According to r2SCAN, Pt3Zn in C2/m has a NN Pt–Zn separation of 2.68 Å and a Pt–Pt nearest-neighbor distance of 2.74 Å.
According to r2SCAN, Co2NbV in P4/mmm has a magnetic moment at the Nb site of 0.20 μB, a magnetic moment at the V site of 0.52 μB and a magnetic moment at the Co site of 1.63 μB.
According to r²SCAN+rVV10, AcNSb2Sr3 in Immm has a me* of 0.26 m_e.
At the r2SCAN level, 193Ir Mössbauer spectroscopy of IrMnTaZn in I-4m2 shows a δIS (Ir, rel. to Ir metal) of 0.99 mm/s.
According to r2SCAN, AlCrV4 in C2/m has an elastic stiffness constant C11 of 242 GPa, an elastic stiffness constant C12 of 51.0 GPa, an elastic stiffness constant C13 of 59.6 GPa, an elastic stiffness constant C22 of 245 GPa, an elastic stiffness constant C23 of 76.7 GPa and an elastic stiffness constant C33 of 219 GPa.
At the r2SCAN level, a neutral platinum monovacancy in Ca2PbPt2 in C2/c (Pt-rich) shows a defect formation enthalpy ΔHf of 1.88 eV.
At the r²SCAN+rVV10 with dielectric-dependent hybrid r²SCAN band edges level, MgGeAs2(001) [I-42d] on a ZnSnAs2(100) [I-42d] substrate (remark: not checked against measurements) shows a valence band lineup (film measured from the substrate) of -0.34 eV and a conduction band lineup (film measured from the substrate) of 0.72 eV.
According to PBEsol, Al3GaN2AsSb in Pmm2 has a density of states within about 0.4 eV of the Fermi energy of 0.176 states/eV per atom and a highest Gamma-point phonon wavenumber of the calculated cell of 753.5 cm⁻¹.
At the r²SCAN+rVV10 level, Rb4S8ScU3 in R-3m shows an absolute local spin moment on U including SOC of 2.31 μB.
At the HSE06 level, CaK2Se4Th in P2/m shows a calculated lowest direct bandgap of 2.77 eV, a calculated Eg^SOC of 2.66 eV and a calculated direct band gap with SOC of 2.66 eV.
At the r²SCAN+rVV10 shifted to the HSE06 gap level, Ag2PbHgBr6 in R3 shows a no(589 nm) of 2.41 and a refractive index nc at 589 nm of 2.38.
At the r2SCAN level, AsS3Sc6Se2 in C2/m shows an unscreened plasma energy of the conduction electrons of 3.70 eV, a minimum unscreened plasma energy over polarizations of 3.00 eV, a lowest plasmon energy ħω_pl of 18.91 eV, a LSPR quality factor −ε′/ε″ (λ = 633 nm) of 0.60, a solar absorptance of an opaque sample of 46 % and a visible light transmission (VLT) through a 10 nm film of 71 %.